Simulation summary

Within r2SCAN, GeO (germanous oxide) in P212121 is found to have a strongest Raman line of 254 cm-1, a strongest Raman line percent of area of 24, a strongest Raman line efficiency of 4100 ×10⁻⁹ per cm per sr, a total Raman efficiency of 17000 ×10⁻⁹ per cm per sr and a mean electronic permittivity of 6.38. A two-dimensional structure of TeS2 (tellurium disulfide) in C2 (thickness 1 layer) was studied in rev-vdW-DF2 (remark: doubtful: it relaxed to a cell whose proportions differ from the given one's by over 8%), where its cleavage energy equals 0.34 J/m². Ag4RhCu intermetallic in I422 was studied in r2SCAN (remark: doubtful: the cell is unstable against strain in DFT), where its elastic constant C11 equals 119.2 GPa, its elastic constant C12 equals 133.5 GPa, its elastic constant C13 equals 86.66 GPa, its elastic constant C33 equals 172.8 GPa and its elastic constant C44 equals 12.92 GPa. K2Cd2SeS2 in C2/m was studied in r2SCAN+rVV10 shifted to the HSE06 gap, where its refractive index at 589 nm (at 24° from c) equals 2.15, its refractive index at 589 nm (along b) equals 2.26 and its refractive index at 589 nm (at 56° from a) equals 2.46. Within HSE06, Pb2Sb2O7 (lead pyroantimonate) in C2/m (in the Ca2Sb2O7 lattice) is found to have a lowest optical phonon at the zone centre (negative if imaginary) of -110.5 cm⁻¹. HgZnSe2 in P3m1 was studied in r2SCAN, where its volume equals 26.0 Å³ per atom. Within r2SCAN, thallium tin tantalum oxide (Tl2Sn2TaO5) in P2/c is found to have a density of 8.71 g/cm³, an energy above competing phases of 45 meV/atom, a cohesive energy of 5.04 eV/atom and a states at Fermi level of 0.11 per eV per atom. rubidium potassium lead fluoride (Rb2KPb2F7) in C2/m was studied in r2SCAN, where its electron mass (along c) equals 0.58 m_e, its electron mass (along b) equals 0.75 m_e and its electron mass (normal to the bc plane) equals 0.89 m_e.